{"compound": "ZrP₂O₇", "space_group": "Pnnm", "method": "r²SCAN shifted to the HSE06 gap", "refractive index extrapolated to infinite wavelength": 1.60, "electronic dielectric constant": 2.55, "refractive index at 589 nm": 1.61, "long-wavelength birefringence": 0.021, "birefringence value (Δn) at λ = 589 nm": 0.023, "Abbe number V_d": 48}
{"compound": "CaPdO₃", "space_group": "Imma", "method": "HSE06", "calculated electronic band gap [eV]": 1.21}
{"compound": "Y₂FeZnC", "space_group": "P4/mmm", "system": "+2.4% uniaxial strain along [110]", "method": "r2SCAN", "lattice parameter a [Å]": 4.985, "unit cell dimension c [Å]": 3.630, "crystallographic density D_x [g/cm3]": 5.728, "mean nearest-neighbour distance [Å]": 2.340, "distance from iron to the closest atom in its first coordination shell [Å]": 1.815, "longest Fe bond length in the first coordination shell [Å]": 1.815}
{"compound": "SiC", "space_group": "P3m1", "system": "carbon vacancy, site 1c at 2/3 1/3 0.95", "method": "r²SCAN with HSE06 band edges", "unpaired-spin count for q = +2": 0.00, "unpaired-spin count for q = +1": 1, "unpaired-spin count for q = 0": 0.00}
{"compound": "Mg₂HgMnTe₄", "space_group": "P3m1", "method": "PBEsol", "remark": "not the ground state", "ΔH_f [eV per atom]": -0.41}
{"compound": "NdGa3(BO3)4", "space_group": "R32", "system": "Si on B's site, site 9e at 0.44 0 0.5", "method": "r²SCAN with HSE06 band edges", "remark": "further charges may be stable; 4f levels left out", "transition level (+/-) above E_v [eV]": 4.92, "transition level (+/-) below E_c [eV]": 1.73}
{"compound": "Ti₅Ta₂Pd", "space_group": "Fmm2", "method": "r2SCAN", "NN Ti–Ti separation [Å]": 2.68, "shortest Ti–Ta bond length [Å]": 2.74, "shortest Ti–Pd bond length [Å]": 2.78}
{"compound": "SrYAuS3", "space_group": "Cmcm", "method": "r2SCAN", "shortest Au–S bond length [Å]": 2.46, "shortest Y–S bond length [Å]": 2.79, "shortest Sr–S bond length [Å]": 2.97}
{"compound": "CsCl-type TmCd", "space_group": "Pm-3m", "method": "r²SCAN+rVV10", "B_0 [GPa]": 70}
{"compound": "Lu3(SeO3)4F", "space_group": "P63", "system": "at 600 K", "method": "r2SCAN", "median phonon mean free path for heat conduction [nm]": 10, "κ-weighted median phonon speed [km s⁻¹]": 1.8, "median phonon scattering time for heat-carrying modes [ps]": 3.5}
{"compound": "Pd₂Ni", "space_group": "I4/mmm", "method": "HSE06", "magnetic moment [μ_B/atom]": 0.60}
{"compound": "BaZn₃As₃", "space_group": "Pm3̄n", "method": "r2SCAN", "remark": "metallic, and in good metals electrons carry most of the heat", "B/G": 7.16, "speed of longitudinal sound waves [km s⁻¹]": 3.55, "shear sound velocity [km s⁻¹]": 1.22, "mean sound velocity v_m [km s⁻¹]": 1.38, "T_Debye [K]": 143, "amorphous limit of the lattice thermal conductivity [W m-1 K-1]": 0.40}